Calculated properties

[r²SCAN] rhombohedral Y2NiRu3 (space group R-3m): stiffness coefficient c11 = 253 GPa, stiffness coefficient c12 = 170 GPa, stiffness coefficient c13 = 104 GPa, stiffness coefficient c33 = 246 GPa, stiffness coefficient c44 = 51.9 GPa, stiffness coefficient c14 = 8.5 GPa